HSE06 gives tetragonal Pd2BaF11 [I4/mcm] a calculated energy gap of 0.19 eV.
r2SCAN predicts that tetragonal ZnNiC4N4 [P4_2/mcm] has a dimensionless Fröhlich coupling strength for electrons of 2.49, a conduction-band polaron binding energy of 95 meV, an electron polaron mass of 3.6 m_0 and an effective LO phonon energy ħω_LO of 37 meV.
r2SCAN gives rhombohedral PaSc3K4S8 [R-3m] a Pa-projected spin moment magnitude from a calculation with spin-orbit coupling of 0.90 μ_B and a net μ_spin (SOC) of 1.66 μB per formula unit.
r2SCAN+rVV10 predicts that monoclinic C14H18Cl2N2Pt [P2_1/c] has a ΔE_hull of 152 meV atom⁻¹, a cohesive energy of 4.71 eV per atom, a theoretical density of 2.20 g/cm³ and a ΔHf (incl. SOC) of -0.163 eV per atom.
r2SCAN predicts that a tetragonal CuMn3Ca2Ge4(001) slab [P-4m2] (Ge termination above 2 Mn) has a work function of 5.07 eV.
HSE06 gives LiTlUS3 [Cmcm] a calculated smallest valence-to-conduction band separation at the same k-point of 2.29 eV.
HSE06 predicts that a tetragonal CoRh2Cr(100) slab [I4/mmm] (5.6 Å film) (remark: doubtful: it includes the strain energy of another functional's geometry) has a specific surface energy of 2.07 J m⁻².
r2SCAN+rVV10 gives P6_3/mmc MoSe2(0001) with a P-3m1 Ge2Sb2Te5(0001) overlayer a work per unit area to separate the interface into two free surfaces of 0.27 J m⁻², a shortest film–substrate distance of 3.64 angstrom and an interface dipole barrier of -0.04 eV.
PBEsol gives Hf2In2N [R-3m] a wavenumber of the lowest-lying optical phonon at the Brillouin zone centre (negative if imaginary) of 54.63 1/cm.
r2SCAN predicts that tetragonal Ga2MnS4 [I-4] has a net magnetic moment μ of 0.00 Bohr magnetons per atom.
r2SCAN gives cubic IrNbTi2 [Fm-3m] an imaginary part of the interband dielectric function at 0.5 eV of 111, an imaginary part of the interband dielectric function at 0.75 eV of 88, an imaginary part of the interband dielectric function at 1 eV of 32, an imaginary part of the interband dielectric function at 1.25 eV of 22, an imaginary part of the interband dielectric function at 1.5 eV of 24 and an imaginary part of the interband dielectric function at 2 eV of 23.
r2SCAN predicts that orthorhombic PtSbS [Pca2_1] has a mean net atomic charge of Pt from Bader analysis of -0.34 e, a mean net atomic charge of Sb from Bader analysis of 0.92 e and a mean net atomic charge of S from Bader analysis of -0.58 e.